First-principles data

| Crystal | Symmetry | Method | Result |
|---|---|---|---|
| Na2TlMnO4 | P2/m, #10 | r2SCAN+U | electron density-of-states effective mass 1.7 m₀; effective conduction band density of states (300 K) 5.4e+19 per cm³; energy distance to the next-lowest conduction band with the same spin orientation 0.81 eV; effective mass of a hole (m*_h) 2.2 m₀; hole DOS mass m_dh 8.7 m₀; effective valence band density of states (300 K) 6.4e+20 per cm³ |
| K2NiTe2 | Immm, #71 | r2SCAN+rVV10 | electron density-of-states effective mass 2.6 m₀; effective conduction band density of states (300 K) 1e+20 per cm³; energy offset of the second conduction band from the first 2.23 eV; effective mass of a hole (m*_h) 2.5 m₀; hole DOS mass m_dh 3.4 m₀; effective valence band density of states (300 K) 1.6e+20 per cm³ |
| Sr4SbAsBr2 | P2/m, #10 | r2SCAN+rVV10 | electron density-of-states effective mass 0.59 m₀; effective conduction band density of states (300 K) 1.2e+19 per cm³; energy offset of the second conduction band from the first 0.01 eV; effective mass of a hole (m*_h) 1.0 m₀; hole DOS mass m_dh 1.8 m₀; effective valence band density of states (300 K) 6.3e+19 per cm³ |
| Bi4B6O15 | C2/c, #15 | r²SCAN | electron density-of-states effective mass 1.8 m₀; effective conduction band density of states (300 K) 5.8e+19 per cm³; energy offset of the second conduction band from the first 0.00 eV; effective mass of a hole (m*_h) 8.1 m₀; hole DOS mass m_dh 9.6 m₀; effective valence band density of states (300 K) 7.5e+20 per cm³ |
| C9H8N2O6 | P-1, #2 | r2SCAN+rVV10 | electron density-of-states effective mass 3.9 m₀; effective conduction band density of states (300 K) 1.9e+20 per cm³; energy offset of the second conduction band from the first 0.11 eV; effective mass of a hole (m*_h) 7.8 m₀; hole DOS mass m_dh 6.5 m₀; effective valence band density of states (300 K) 4.2e+20 per cm³ |
| SmMoO4F | P21/c | r²SCAN | electron density-of-states effective mass 5.8 m₀; effective conduction band density of states (300 K) 3.5e+20 per cm³; energy offset of the second conduction band from the first 0.00 eV; effective mass of a hole (m*_h) 4.3 m₀; hole DOS mass m_dh 5.3 m₀; effective valence band density of states (300 K) 3.1e+20 per cm³ |
| Li3PdF6 | R-3, #148 | r²SCAN | electron density-of-states effective mass 15 m₀; effective conduction band density of states (300 K) 1.5e+21 per cm³; energy distance to the next-lowest conduction band with the same spin orientation 0.00 eV; absolute energy difference between the majority- and minority-spin conduction band edges 0.01 eV; hole DOS mass m_dh 24 m₀; effective valence band density of states (300 K) 3e+21 per cm³ |
| Cu3InTiTe4 | P21/m, #11 | r2SCAN+rVV10 | electron density-of-states effective mass 0.89 m₀; effective conduction band density of states (300 K) 2.1e+19 per cm³; energy offset of the second conduction band from the first 0.13 eV; effective mass of a hole (m*_h) 0.58 m₀; hole DOS mass m_dh 1.1 m₀; effective valence band density of states (300 K) 3e+19 per cm³ |
| C12H8N2O4S3 | P21212, #18 | r2SCAN+rVV10 | electron density-of-states effective mass 24 m₀; effective conduction band density of states (300 K) 3e+21 per cm³; energy offset of the second conduction band from the first 0.00 eV; effective mass of a hole (m*_h) 9.2 m₀; hole DOS mass m_dh 11 m₀; effective valence band density of states (300 K) 9.5e+20 per cm³ |
| Rb3Sr2USe6 | C2/m, #12 | r2SCAN+rVV10 | electron density-of-states effective mass 5.3 m₀; effective conduction band density of states (300 K) 3.1e+20 per cm³; energy distance to the next-lowest conduction band with the same spin orientation 0.00 eV; hole DOS mass m_dh 21 m₀; effective valence band density of states (300 K) 2.4e+21 per cm³; energy separation to the next valence band of the same spin 0.19 eV |
| Ba4Y3F17 | P1 | r²SCAN | electron density-of-states effective mass 1.4 m₀; effective conduction band density of states (300 K) 4.1e+19 per cm³; energy offset of the second conduction band from the first 0.44 eV; hole DOS mass m_dh 20 m₀; effective valence band density of states (300 K) 2.2e+21 per cm³; energy separation between the two highest valence bands 0.08 eV |
| rhombohedral GST-124 | - | r2SCAN+rVV10 | electron density-of-states effective mass 0.97 m₀; effective conduction band density of states (300 K) 2.4e+19 per cm³; energy offset of the second conduction band from the first 0.00 eV; effective mass of a hole (m*_h) 0.10 m₀; hole DOS mass m_dh 0.12 m₀; effective valence band density of states (300 K) 1.1e+18 per cm³ |
| K2Pt(CN)4Br2 | P21/c, #14 | r²SCAN | electron density-of-states effective mass 2.4 m₀; effective conduction band density of states (300 K) 9.1e+19 per cm³; energy offset of the second conduction band from the first 0.10 eV; effective mass of a hole (m*_h) 2.9 m₀; hole DOS mass m_dh 5.2 m₀; effective valence band density of states (300 K) 3e+20 per cm³ |
| PbCd3Cl8 | R-3m | r2SCAN+rVV10 | electron density-of-states effective mass 0.46 m₀; effective conduction band density of states (300 K) 7.8e+18 per cm³; energy offset of the second conduction band from the first 0.88 eV; effective mass of a hole (m*_h) 2.4 m₀; hole DOS mass m_dh 8.8 m₀; effective valence band density of states (300 K) 6.6e+20 per cm³ |
| C6H9BrN2O6P2 | P-1 | r2SCAN+rVV10 | electron density-of-states effective mass 10 m₀; effective conduction band density of states (300 K) 8.4e+20 per cm³; energy offset of the second conduction band from the first 0.18 eV; effective mass of a hole (m*_h) 7.3 m₀; hole DOS mass m_dh 8.0 m₀; effective valence band density of states (300 K) 5.7e+20 per cm³ |
| Eu2(SO4)3 | R-3c, #167 | r²SCAN | electron density-of-states effective mass 7.6 m₀; effective conduction band density of states (300 K) 5.2e+20 per cm³; energy distance to the next-lowest conduction band with the same spin orientation 0.00 eV; absolute energy difference between the majority- and minority-spin conduction band edges 3.91 eV; effective mass of a hole (m*_h) 10 m₀; hole DOS mass m_dh 7.7 m₀ |
| C10H10O4 | P-1 | r2SCAN+rVV10 | electron density-of-states effective mass 9.8 m₀; effective conduction band density of states (300 K) 7.7e+20 per cm³; energy offset of the second conduction band from the first 0.29 eV; effective mass of a hole (m*_h) 6.6 m₀; hole DOS mass m_dh 9.5 m₀; effective valence band density of states (300 K) 7.3e+20 per cm³ |
| Sr3LuFeO6 | R-3c, #167 | r2SCAN+U | electron density-of-states effective mass 20 m₀; effective conduction band density of states (300 K) 2.3e+21 per cm³; energy distance to the next-lowest conduction band with the same spin orientation 0.25 eV; effective mass of a hole (m*_h) 19 m₀; hole DOS mass m_dh 14 m₀; effective valence band density of states (300 K) 1.4e+21 per cm³ |
| Cs3HS2O8 | C2/m, #12 | r²SCAN | electron density-of-states effective mass 0.48 m₀; effective conduction band density of states (300 K) 8.4e+18 per cm³; energy offset of the second conduction band from the first 1.31 eV; effective mass of a hole (m*_h) 16 m₀; hole DOS mass m_dh 19 m₀; effective valence band density of states (300 K) 2.1e+21 per cm³ |
| Gd2Ti2O5S2 | I4/mmm | r²SCAN | electron density-of-states effective mass 2.1 m₀; effective conduction band density of states (300 K) 7.7e+19 per cm³; energy distance to the next-lowest conduction band with the same spin orientation 0.02 eV; effective mass of a hole (m*_h) 0.80 m₀; hole DOS mass m_dh 2.5 m₀; effective valence band density of states (300 K) 9.9e+19 per cm³ |
| Nd2(CN2)S2 | C2/m | r²SCAN | electron density-of-states effective mass 3.2 m₀; effective conduction band density of states (300 K) 1.4e+20 per cm³; energy offset of the second conduction band from the first 0.61 eV; effective mass of a hole (m*_h) 1.5 m₀; hole DOS mass m_dh 4.9 m₀; effective valence band density of states (300 K) 2.7e+20 per cm³ |
| RbKV2Br8 | R-3 | r2SCAN+U+rVV10 | electron density-of-states effective mass 10 m₀; effective conduction band density of states (300 K) 8.1e+20 per cm³; energy distance to the next-lowest conduction band with the same spin orientation 0.00 eV; absolute energy difference between the majority- and minority-spin conduction band edges 0.95 eV; effective mass of a hole (m*_h) 9.9 m₀; hole DOS mass m_dh 9.0 m₀ |
| C12H9NO3S2 | P-1, #2 | r2SCAN+rVV10 | electron density-of-states effective mass 4.8 m₀; effective conduction band density of states (300 K) 2.6e+20 per cm³; energy offset of the second conduction band from the first 0.33 eV; effective mass of a hole (m*_h) 24 m₀; hole DOS mass m_dh 13 m₀; effective valence band density of states (300 K) 1.2e+21 per cm³ |
| K2In2SnO6 | C2/m, #12 | r²SCAN | electron density-of-states effective mass 0.36 m₀; effective conduction band density of states (300 K) 5.5e+18 per cm³; energy offset of the second conduction band from the first 3.53 eV; effective mass of a hole (m*_h) 3.8 m₀; hole DOS mass m_dh 7.8 m₀; effective valence band density of states (300 K) 5.5e+20 per cm³ |